Calculated properties

[HSE06] Ba₃LaScS₆ in R-3c: computed least direct gap = 3.04 eV, computed band gap with spin-orbit coupling = 2.96 eV
[HSE06] C13H10AgF3N4O3S in P-1: computed least direct gap = 2.71 eV, computed band gap with spin-orbit coupling = 2.68 eV